formula, symmetry, case, method, remark, result
La2NiSn, R3m, -, PBEsol+DMFT, -, largest long-lived d-shell local moment in the paramagnetic state 0.064 μB; instantaneous d-shell moment (maximum over sites) 1.021 μB; ratio of the quasiparticle effective mass to the band mass 1.139
ScTi5Ga3, P63/mcm, -, r2SCAN, -, formation energy from the elements -0.43 eV per atom
ZrSe3 (zirconium triselenide), P2_1/m, under uniaxial strain of -2% in the [010] direction, rVV10, -, lowest zone-centre optic mode frequency (negative when imaginary) 43.05 cm-1
Sr2ZnAsP, Cmc21, "(010) surface, ending in Sr over P, from the bulk band edges", r²SCAN+rVV10, -, surface electron affinity (EA) 1.67 eV
UPdSn, P6/mmm, -, optB86b-vdW, "doubtful: the average over energy may be far from the value at the Fermi level itself, and can even change the other way", DOS within ~0.2 eV of EF 1.801 states/eV per atom
O6PuRa2Yb, Fm-3m, -, r²SCAN+U, -, highest spin moment in any atom-centred sphere 2.77 μB
glassy Co0.67B0.24Si0.09, -, -, r2SCAN, a learned potential made the glass, density ρ 7.80 g/cc
Pt3Ru2V5, P4/mmm, -, r2SCAN, the magnetic order is undecided, maximum atomic magnetic moment μ_max 1.10 μB; μ_0M_s 0.03 T; absolute spin polarisation at the Fermi level 17 %
YIr2/SiGe(110) interface, -, -, r2SCAN, -, interfacial energy γ 0.15 J/m2
Ir4Ni, C2/m, P = 8 GPa, LDA, -, DOS within ~0.4 eV of EF 1.104 states/eV per atom
Mg4PdPt2Ag, R-3m, "(10-11) surface, ending in Ag over Mg", r2SCAN, -, workfunction 3.79 eV
ordered In0.8Al0.2As, Imm2, -, PBEsol, -, bulk modulus 58 GPa